First-principles data

FeGa2Si in P63/mmc, -2.4% biaxial strain in the (0001) plane / DFT (PBEsol) (remark: without LO-TO splitting) / maximum zone-center phonon frequency (no LO-TO splitting) 427 1/cm
WCr in Imma / DFT (r2SCAN) (remark: metallic, and in good metals electrons carry most of the heat) / bulk/shear modulus ratio 1.74 / longitudinal elastic wave velocity (vl) 5.37 km s⁻¹ / shear-wave speed cs 3.06 km s⁻¹ / average sound speed v_avg 3.40 km s⁻¹ / θD 421 K / amorphous limit of the lattice thermal conductivity 1.1 W/m·K